| crystal | space group | functional | remark | result |
|---|---|---|---|---|
| Zr2FePtBi2 | I-42d | r²SCAN | - | constant-volume heat capacity at 50 K 50.4 J/(mol K); constant-volume heat capacity at 100 K 103.2 J/(mol K); constant-volume heat capacity at 200 K 135.0 J/(mol K); constant-volume heat capacity at 298 K 142.8 J/(mol K); constant-volume heat capacity at 600 K 147.6 J/(mol K); constant-volume heat capacity at 1000 K 148.8 J/(mol K) |
| Ca3CoC4 (calcium cobalt carbide) | #12 | PBEsol+DMFT | - | electronic specific-heat coefficient γ 18.016 mJ/(mol K²) |
| amorphous Cu67W33 | - | r²SCAN | a learned potential made the glass; the alloy has partly unmixed; some cells are partly ordered | vibrational entropy at 300 K 4.31 k_B per atom; zero point energy E_ZP 28.9 meV per atom |
| Ti4O5 (titanium oxide) | #87 | PBEsol+DMFT | - | electronic specific-heat coefficient γ 12.510 mJ/(mol K²) |